Simulation summary

We ran r2SCAN with HSE06 band edges on a Rb vacancy in Rb₂Li₁₄Pb₃O₁₄ [Immm] (remark: further charges may be stable) and found that its acceptor level (0/-1) above Ev is 0.94 eV and its acceptor level (0/-1) below Ec is 2.48 eV.
When Cu on Ga's site in CuGa3As2Se2 [P-4m2] (site 1d at 0 0 0.5) is calculated with HSE06 (remark: further charges may be stable), the acceptor level (0/-1) above Ev is 0.05 eV, the acceptor level (0/-1) below Ec is 0.92 eV, the double acceptor level (-1/-2) above Ev is 0.20 eV and the double acceptor level (-1/-2) below Ec is 0.77 eV.
When substitutional C on the O site in lanthanum(III) selenite [Pnma] (8d site (0.06, 0.66, 0.76)) is calculated with HSE06, the transition level (+4/+2) above Ev is 1.31 eV, the transition level (+4/+2) below Ec is 3.74 eV, the double donor level (+2/+1) above Ev is 1.70 eV, the double donor level (+2/+1) below Ec is 3.35 eV, the donor level (+1/0) above Ev is 2.24 eV and the donor level (+1/0) below Ec is 2.81 eV.
When Dy on Ca's site in pseudowollastonite (CaSiO3) [C2/c] (site 4e at 0 0.0 0.25) is calculated with r2SCAN with HSE06 band edges (remark: 4f levels left out), the transition level (+1/-1) above Ev is 6.03 eV and the transition level (+1/-1) below Ec is 0.51 eV.
When substitutional Au on the Zr site in zirconium(IV) oxide [Pca2₁] is calculated with HSE06, the donor level (+1/0) above Ev is 1.33 eV, the donor level (+1/0) below Ec is 4.18 eV, the acceptor level (0/-1) above Ev is 1.45 eV, the acceptor level (0/-1) below Ec is 4.06 eV, the double acceptor level (-1/-2) above Ev is 2.89 eV and the double acceptor level (-1/-2) below Ec is 2.62 eV.
When Ge on Te's site in BaGeTeO6 [P312] is calculated with r2SCAN with HSE06 band edges, the acceptor level (0/-1) above Ev is 1.78 eV, the acceptor level (0/-1) below Ec is 3.24 eV, the double acceptor level (-1/-2) above Ev is 2.43 eV and the double acceptor level (-1/-2) below Ec is 2.60 eV.
We ran r2SCAN on a defect pair of an In vacancy and substitutional Sn on the In site in zinc-blende indium monophosphide [F4̄3m] (remark: Sn_In–v_In(0) can rearrange into a lower defect; Sn_In–v_In can rearrange into a lower defect) and found that its acceptor level (0/-1) above Ev is 0.25 eV.
We ran r2SCAN with HSE06 band edges on interstitial H in In2Ge2O7 [Fd-3m] and found that its donor level (+1/0) above Ev is 3.08 eV and its donor level (+1/0) below Ec is 0.01 eV.
When substitutional Mg on the Ga site in ordered Ga₀.₂₅Al₀.₇₅N [Pm] is calculated with HSE06 (remark: further charges may be stable), the acceptor level (0/-1) above Ev is 0.69 eV and the acceptor level (0/-1) below Ec is 4.24 eV.
We ran HSE06 on In on Bi's site in AgBi2InS5 [Cmc21] (site 4a at 0 0.35 0.28) (remark: further charges may be stable) and found that its acceptor level (0/-1) above Ev is 1.05 eV, its acceptor level (0/-1) below Ec is 0.81 eV, its double acceptor level (-1/-2) above Ev is 1.12 eV and its double acceptor level (-1/-2) below Ec is 0.75 eV.
We ran r2SCAN with HSE06 band edges on a Nb vacancy in trilithium niobate [P2/c] (remark: further charges may be stable) and found that its transition level (-4/-5) above Ev is 3.64 eV and its transition level (-4/-5) below Ec is 1.84 eV.
When a Si vacancy in 4H-carborundum (2a (0, 0, 0)) is calculated with HSE06, the transition level (-3/-4) above Ev is 3.12 eV and the transition level (-3/-4) below Ec is 0.02 eV.
We ran PBE0 on Ga on Sn's site next to a vacancy of O in rutile SnO2 [P42/mnm] (remark: at or just beyond a band edge in HSE06) and found that its donor level (+1/0) above Ev is 3.29 eV and its donor level (+1/0) below Ec is 0.26 eV.
We ran r2SCAN with HSE06 band edges on substitutional F on the O site in silver indium tungsten oxide [P2/c] (at (x, y, z) = (0.37, 0.4, 0.45), Wyckoff 4g) (remark: further charges may be stable) and found that its donor level (+1/0) above Ev is 2.67 eV and its donor level (+1/0) below Ec is 0.85 eV.